Calculated properties

Crystal  Space group  Theory  Remark  Magnetic moment [μB/formula unit]
V3MoO6  R3  DFT (PBEsol)  other calculations of this phase find no net moment  3.08